BaSb2Te4(10-1) (P2_1/c) was studied in DFT-r2SCAN, where its surface energy equals 0.16 J m-2.
Within r²SCAN+rVV10, BaCuInS3(011) (Cmcm) is found to have a surface energy of 0.62 J m-2.
Within DFT-r2SCAN, the (11-23) surface of Ti3N2 (R-3c) is found to have a surface energy of 2.24 J m-2.
Within DFT-r2SCAN, the (10-13) surface of AlTi2V2N3 (P63/mmc) is found to have a surface energy of 2.17 J m-2.
Within PET-MAD-S 1.6 (machine-learned potential), Rh3Pt(100) (I4/mmm) (7.6 Å film) is found to have a surface energy of 2.52 J m-2.
The (151) surface of Ta5V (Cmmm) was studied in DFT-PBEsol, where its surface energy equals 2.76 J m-2.
RbKCuVTe4(021) (P2/c) was studied in r²SCAN+rVV10, where its surface energy equals 0.25 J m-2.
Within DFT-r2SCAN, Ta2Ge(105) (I4/mmm) is found to have a surface energy of 1.96 J m-2.